First-principles data

r²SCAN+rVV10 run on Sr2HgSn (space group Fm-3m) finished: volume of the conventional unit cell = 512.0 Å³, number of atoms in the cell = 16, volume per atom = 32.00 Å³
DFT (r2SCAN) run on CsLuSeTe (space group R3m, No. 160) finished: volume of the conventional unit cell (hexagonal axes, 12 atoms) = 415.6 Å³
r²SCAN+rVV10 run on ZnNb2Te4 (space group F-43m, No. 216) finished: volume of the conventional unit cell (Z = 8) = 1525 Å³, volume per atom = 27.23 Å³
DFT (PBEsol) run on Ag3SnF7 (space group Cm, No. 8) finished: volume of the conventional unit cell (22 atoms) = 312.4 Å³, volume per atom = 14.20 Å³
DFT (r2SCAN) run on La4BiAsSb2 (space group P2/m) finished: volume of the conventional unit cell (8 atoms) = 274.5 Å³
r²SCAN+SOC run on Mg2Pd3Sb (space group P-3m1, No. 164) finished: volume of the conventional unit cell (Z = 1) = 99.37 Å³
PBE+D3(BJ) run on WMoS4 (space group P-6m2, No. 187) finished: volume of the conventional unit cell (6 atoms) = 104.0 Å³
DFT (PBEsol) run on NiCu2Al3 (space group P4/mmm, No. 123) finished: volume of the conventional unit cell = 74.80 Å³, number of atoms in the cell = 6, volume per atom = 12.47 Å³